First-principles data

We ran mBEEF on Pt$_{\mathrm{Ir}}$ (5-fold site) in SnIr$_2$LaGe in Cmme, no. 67 (1 out of 12) (remark: doubtful: it includes the strain energy of another functional's geometry) and found that its substitution energy is -0.89 eV.
When Mg$_{\mathrm{In}}$ (next to 3 P and 1 Sb) in GaIn$_2$P$_2$Sb in Cm, no. 8 (1 out of 12) is calculated with hybrid DFT (HSE06), the substitution energy is -0.14 eV.